| Compound | Space group | System | Functional | Lattice thermal conductivity (a) [W/(m K)] | Lattice thermal conductivity (b) [W/(m K)] | Lattice thermal conductivity (c) [W/(m K)] |
|---|---|---|---|---|---|---|
| gadolinium ruthenium oxide GdRuO4 | No. 2 | at 600 kelvin | DFT-r2SCAN | 2.3 | 2.7 | 1.4 |